DFT results

At the r2SCAN meta-GGA level, D022 NbPd3 [I4/mmm] shows a total e–ph coupling constant of 0.25, a relative contribution of the three lowest phonon branches to λ of 29 %, a critical temperature for superconductivity of 0.00 K, an anisotropic Tc of 0.00 K, a γ (with electron-phonon mass enhancement) of 5.4 mJ/(K² mol of formula units) and a Fermi-level density of states g(EF) summed over spin of 0.45 per eV per atom.
At the r2SCAN with HSE06 band edges level, the point defect Moᵢ in anatase TiO₂ [No. 141] (remark: further charges may be stable) shows an unpaired electron number in the q = +6 state of 0.00, an unpaired electron number in the q = +5 state of 1, an unpaired electron number in the q = +4 state of 2 and an unpaired electron number in the q = +3 state of 1.
According to r2SCAN+U shifted to the HSE06 gap, KBaUO₄ [No. 107] has an optical absorption edge at 1 μm⁻¹ (direct transitions only) of 5.23 eV, a calculated absorption threshold measured from the band-gap energy of 1.56 eV, an optical absorption edge at 10 μm⁻¹ (direct transitions only) of 5.61 eV, a linear absorption coefficient (direct transitions, 589 nm) of 0.00 per μm and an ideal solar cell efficiency for a 0.5 μm thick absorber with direct absorption only of 0.1 %.
At the r2SCAN+rVV10 with HSE06 band edges level, Pnma Co2Si(001) on P42/nmc ZrO2(101), fit 3 (remark: this method failed a lab check: a barrier's change between two metals on one substrate) shows a barrier height ΦBn of 1.78 eV and a barrier height ΦBp of 3.91 eV.
According to r2SCAN + spin-orbit coupling, valence-band holes in BiSe₂ [No. 12] (remark: The undoped crystal's own electrons and holes change the coefficient by 10 μV/K or more up to 10¹⁸ per cm³ at 600 K and up to 10¹⁹ at 900 K, and the second set's often at heavier doping and lower temperature too. Those values hang on the gap, and on giving electrons and holes the same relaxation time. r2SCAN usually makes a gap too narrow. HSE06 gives these bands a gap of 0.70 eV) has a Seebeck coefficient at 900 K and a carrier concentration of 1e+18 cm⁻³ of 86 uV/K, a Seebeck coefficient at 900 K and a carrier concentration of 1e+19 cm⁻³ of 352 uV/K, a Seebeck coefficient at 900 K and a carrier concentration of 1e+20 cm⁻³ of 261 uV/K and a Seebeck coefficient at 900 K and a carrier concentration of 1e+21 cm⁻³ of 114 uV/K.
At the r2SCAN meta-GGA level, La₂Mg₄CuAu [No. 38] shows a modulus of rigidity of 26.8 GPa, a Young modulus of 68.7 GPa, a Poisson's coefficient ν of 0.28, a density ρ of 5.47 g/cm^3, a modulus of hydrostatic compression of 51.9 GPa and a universal elastic anisotropy index of 0.70.
At the GGA-PBEsol level, Cs₂MoI₃Br₃ [No. 156] (1 + 1 superlattice) shows an average DOS within approximately ±0.4 eV of the Fermi level of 0.417 states/eV per atom, a spin polarization near the Fermi level of 93.64 % and a max. atomic spin moment ms of 1.618 μ_B.
According to r2SCAN+U, VOF₂ [No. 14] has a hole effective mass along the a axis of 6.5 m₀ and an effective hole mass parallel to b of 28 m₀.
At the r2SCAN + spin-orbit coupling level, LaInGeS₄ [No. 4] shows an intrinsic electrical conductivity divided by the relaxation time at 900 K of 0.00019 ×10¹⁸ per Ω m s.
At the r2SCAN meta-GGA level, BaCuAuP [P4/nmm] shows an average interband ε₂ between 800 and 2500 nm of 11.
According to r2SCAN meta-GGA, Ca₄Al₃Ge [No. 25] has an elastic constant C44 of 21.2 GPa, an elastic constant C55 of 32.6 GPa and an elastic constant C66 of 38.0 GPa.
According to r2SCAN+rVV10, a monoclinic hafnium trisulfide (001)/tetragonal Ba₄As₂O(001) stack has a W_sep of 0.58 J m-2, a shortest interfacial contact distance of 3.08 Å and an interface dipole potential of 1.52 eV.
At the r2SCAN meta-GGA level, Ba₂PdAu₃In₄ [No. 115] shows a plasma frequency ωp of 4.21 eV, an RMS Fermi velocity of 5.74 ×10⁵ m/s, a bulk resistivity × electron mean free path of 16.8 ×10⁻¹⁶ Ω m², a smallest intraband plasma frequency of 3.45 eV, a plasma frequency along the direction where it is highest of 4.54 eV and a ρλ product along the best axis of 14.1 ×10⁻¹⁶ Ω m².
According to r2SCAN+U shifted to the HSE06 gap, V₂O₃F [No. 38] has an index of refraction along a at a wavelength of 589 nm of 3.19, a refractive index along the b axis at 589 nm of 3.43 and a n (E ∥ c, λ = 589 nm) of 3.01.
According to r2SCAN+rVV10, Na2Cu2CrTe4 [C2/m] has a net magnetic moment μ of 0.32 μB/atom.
At the r2SCAN meta-GGA level, Sr2Ca6Ni [Fm-3m] shows a N(EF) of 0.59 per eV per atom.
At the PBEsol+DMFT level, Cr₈Co [No. 139] (-1.2% uniaxial strain along [100]) shows a largest persistent d-electron local moment in the paramagnet of 0.752 μ_B, a highest instantaneous on-site magnetic moment of the d electrons of 1.959 μ_B and a m*/m_band of 1.591.
According to HSE06 hybrid DFT, TlHg₃As₂Cl₃ [No. 57] has a calculated electronic band gap of 1.93 eV.
According to r2SCAN meta-GGA, NiPdGe(110) surface [No. 129] (no spin) has a specific surface energy of 1.51 J m-2.
At the HSE06+D3(BJ) level, Ti₂Mo₂S₅Te₃ [No. 156] (+1.5% uniaxial strain along [1-100]) shows a calculated electronic band gap of 0.00 eV.
At the r2SCAN+rVV10 shifted to the HSE06 gap level, C8H16N2O2S2 [P21/c] shows a long-wavelength limit of the optical refractive index n∞ of 1.72, an ε_inf of 2.97, a refractive index at a wavelength of 589 nm of 1.77, a long-wavelength Δn of 0.178, a birefringence at 589 nm of 0.228 and an Abbe number Vd of 19.
At the HSE06 hybrid DFT level, the point defect Cd_{Hf} in non-crystalline HfO₂ (mean over sites) (remark: this method missed its lab check; a learned potential made the glass) shows a vertical trap level above the valence band edge for q = -1 → -2 of 2.93 eV and an energy separation from the vertical -1 → -2 level up to the conduction band edge of 2.68 eV.
According to HSE06 hybrid DFT, Rh₃TeBr₇ [No. 156] has a calculated electronic band gap of 2.09 eV.
At the r2SCAN+rVV10 shifted to the HSE06 gap level, ScThI₆ [No. 162] shows a long-wavelength limit of the optical refractive index n∞ of 2.32, an ε_inf of 5.38, a refractive index at a wavelength of 589 nm of 2.83, a long-wavelength Δn of 0.554, a birefringence at 589 nm of 1.503 and an optical absorption edge at 1 μm⁻¹ (direct transitions only) of 1.50 eV.